crystal & symmetry & functional & heat capacity at 50 K and constant volume [J/(mol K)] & heat capacity at 100 K and constant volume [J/(mol K)] & heat capacity at 200 K and constant volume [J/(mol K)] & heat capacity at 298 K and constant volume [J/(mol K)] & heat capacity at 600 K and constant volume [J/(mol K)] & heat capacity at 1000 K and constant volume [J/(mol K)] \\
\hline
CoMnWO$_6$ & P$\bar{3}$1c & r²SCAN+U & 19.8 & 58.5 & 124.2 & 162.9 & 205.2 & 216.9 \\
Ca2(CO3)F2 & Pbcn & r2SCAN & 24.0 & 70.4 & 121.6 & 144.8 & 176.0 & 188.8 \\